Computed values

r²SCAN run on tetragonal La8RuIr5 in I-4, 99Ru Mössbauer resonance finished: isomer shift at Ru nuclei with respect to a metallic Ru absorber = 0.15 mm/s, signed quadrupole coupling constant (QCC) of Ru = -0.70 mm/s, ruthenium electric field gradient (Vzz) = -9.09 ×10²¹ V/m², EFG asymmetry (Ru) = 0.00